First-principles data

| Crystal | Space group | Case | Method | Remark | Heat of formation [eV/atom] |
|---|---|---|---|---|---|
| AlFeAc₂O₆ | P4/mbm, No. 127 | - | r2SCAN+U | - | -3.3 |
| NbON | P4/mmm, No. 123 | - | r2SCAN+rVV10 | - | -1.7 |
| RbCuTeS3 | P21/c | - | r2SCAN+rVV10 | - | -0.5 |
| NbSr₃O₆ | P2₁/c, No. 14 | - | r2SCAN | - | -2.9 |
| LaBa₃ | P6̄m2, No. 187 | - | vdW-DF3-opt1 | - | 0.1 |
| GaCdHgKPo₄ | I4̄, No. 82 | - | HSE06+D3 | - | -0.3 |
| In₄AgRh₃ | R3̄m, No. 166 | - | r2SCAN | - | -0.4 |
| IrNi₂Co₉ | P6̄2m, No. 189 | - | LDA | doubtful: it includes the strain energy of another functional's geometry | 0.0 |
| Cd₂Ba₂O₂SeS | P3m1, No. 156 | - | r2SCAN+rVV10 | - | -1.9 |
| FeNi5Al2 | I4/mmm | - | PET-OMat-S (machine-learned potential) | - | -0.4 |
| MnMg₄Se₄Te | I4̄, No. 82 | - | PBEsol | - | -0.9 |
| Zn₄Au₄Ca₂SrBa | C2/m, No. 12 | - | PBEsol | - | -0.6 |
| YLaMg₄ | F4̄3m, No. 216 | - | PET-MAD-S 1.6 (machine-learned potential) | - | -0.2 |
| Sc₂BC₂F | Pnma, No. 62 | - | r2SCAN | - | -1.4 |
| ScYN₂ | P4/mmm, No. 123 | 3/3 SL | PBEsol | - | -1.9 |
| Nb₃LaO₉ | P2₁/m, No. 11 | - | HSE06 | - | -2.9 |
| NiV₆Ge | Pm3̄, No. 200 | - | r2SCAN | - | -0.2 |
| Mn₃YO₅ | P6₃/mmc, No. 194 | - | r2SCAN | - | -2.5 |
| In₂Pd₃RhLa₂ | P3m1, No. 156 | - | r2SCAN | - | -0.8 |
| Ga₃InZn₄Sr₂ | P4̄m2, No. 115 | - | r2SCAN | - | -0.4 |
| Mg2Be2SSe3 | P3m1 | - | r2SCAN | - | -1.2 |
| PtH₂I₆ | C2/c, No. 15 | - | r2SCAN+rVV10 | - | -0.1 |
| SrBa₂ | Immm, No. 71 | - | r2SCAN | - | 0.0 |
| RbHfSe2F | P21/m | - | r2SCAN+rVV10 | - | -2.2 |